Calculated properties

The (101) surface of YRhGa (Pnma) (ending in YRh over Y) was studied in DFT-r2SCAN, where its tensile surface stress averaged over directions equals 0.6 N/m. The (001) surface of NdPd2Si2 (I4/mmm) (ending in half a plane of Nd over Si) was studied in DFT-r2SCAN, where its tensile surface stress averaged over directions equals 0.9 N/m.